DFT results

NiTiO3 (space group R3c)
functional: r2SCAN+U
bulk modulus B0: 198 GPa